| Compound | Symmetry | System | Method | Surface energy [J/m2] |
|---|---|---|---|---|
| Fe5CoB2 | Pmmn, orthorhombic | (1 1 2) surface | DFT-r2SCAN | 2.55 |
| β-lithium beryllium silicate | - | (0 1 0) surface, O termination above LiBe, O and O | DFT-r2SCAN | 0.85 |